NaF, F migration by the vacancy mechanism, rock-salt, charge +1 / HSE06 / E_mig for a single NN jump of 3.25 Å: 0.82 eV
tetragonal BaC2 in I4/mmm / rev-vdW-DF2 / lattice parameter a: 4.338 Å / c-axis length: 7.207 Å; vs experimental value: a = 4.4, c = 7.06 Å (C11 type)